Computed values

compound & symmetry & functional & lattice specific heat at 298 K in the harmonic approximation (r2SCAN) [J/(mol K)] \\
\hline
Sc3AlC4 & Immm & r2SCAN, harmonic, at constant volume & 143.2 \\
wurtz-stannite Cu2MgSiSe4 & - & r2SCAN, harmonic, at constant volume & 184.0 \\